PET-MAD-S 1.6 (machine-learned potential) predicts that Sr$_2$LaAgF$_8$ [I4/mmm, tetragonal] has a min. optical phonon freq. at Γ (imag. as negative) of 80.86 1/cm.
r2SCAN+rVV10 shifted to the HSE06 gap gives BaAgTeBr [P4/nmm, tetragonal] a calculated blueshift of the absorption onset from the bandgap of 1.02 eV, a direct absorption edge (α = 10 μm⁻¹) of 3.04 eV, an absorption coefficient at 589 nm from direct transitions of 0.15 per μm and a η$_{max}$ of an ideal 0.5 μm thick solar cell (direct transitions only) of 7.9 %.
r2SCAN+U predicts that Ra$_2$FeNpO$_6$ [I4/mmm, tetragonal] has a minimum iron–oxygen bond distance d$_{min}$ of 2.04 Å, a minimum neptunium–oxygen bond distance d$_{min}$ of 2.06 Å and a minimum radium–oxygen bond distance d$_{min}$ of 2.99 Å.
r2SCAN with HSE06 band edges gives a fluorine-on-oxygen substitution in K$_2$Ca$_6$Si$_4$O$_{15}$ [P2/c, monoclinic] (4g site at (0.29, 0.49, 0.99)) a 0–0 transition energy for hole capture starting from charge state -1 of 5.26 eV, a relaxation energy for hole capture in charge state -1 of 1.45 eV, a mean energy of the phonons coupled to hole capture by a centre of charge -1 of 73 meV, a lower limit on the Huang–Rhys factor for hole capture by a center of charge -1 of 19.8, a classical barrier for nonradiative hole capture in charge state -1 of 2.49 eV and a peak emission energy E$_{em}$ for hole capture at charge -1 (if radiative) of 3.81 eV.
r²SCAN predicts that Ba$_2$Ru$_2$Ge$_2$C [C2/m, monoclinic] has a Ru NQCC (absolute value) of 43.1 MHz, a highest Ru NQR frequency of 11.7 MHz, an electric field gradient (EFG) V$_{zz}$ at germanium nuclei of 6.99 ×10²¹ V/m², a η$_Q$(Ge) of 0.58, a Ge NQCC (absolute value) of 33.1 MHz and a highest Ge NQR frequency of 5.37 MHz.
r2SCAN+rVV10 predicts that amorphous Ge$_{37}$S$_{38}$Te$_{25}$ (remark: a learned potential made the glass) has a ρ of 4.087 g/cm³, an elastic modulus of 23.877 GPa, a mean coordination number (MCN) of 2.747, a mean bond distance of 2.412 Å and a formation energy per atom (E$_{form}$) of -0.136 eV/atom.
r2SCAN+rVV10 with HSE06 band edges predicts that interstitial Ti in Ba2TiS4 [Pnma] (in the growth that favours it most) (remark: From another starting structure this defect rearranged the whole cell, so a lower form exists, its energies are upper limits, and its levels may be wrong) has a defect formation energy of the -2 charge state for E$_F$ at the valence band edge of 9.73 eV.
HSE06 gives YBi$_3$Te$_6$ [P2$_1$/m, monoclinic] a calculated minimum direct band gap of 1.07 eV, a calculated band gap with SOC of 0.12 eV and a calculated direct band gap with SOC of 0.35 eV.